[r2SCAN meta-GGA] CoNbB [P-62m, No. 189], no spin: formation enthalpy = -0.5 eV atom⁻¹
[r2SCAN meta-GGA] Pt2BaSi2 [I4/mmm, No. 139]: formation enthalpy = -0.8 eV atom⁻¹